## Al2MgO4 spinel in No. 227
DFT-HSE06 results
computed least direct gap: 7.22 eV
density: 3.59 g/cm³
energy above competing phases: -47 meV/atom
experimental value: density = 3.6 g/cm³ (spinel, 296 K)

## CsOH in Cmc21
r2SCANh results
computed least direct gap: 5.39 eV

## UPa2LiO8 in No. 22
DFT-HSE06 results
computed least direct gap: 3.12 eV

## Co3Li5O8 in No. 1
DFT-HSE06 results
computed least direct gap: 2.53 eV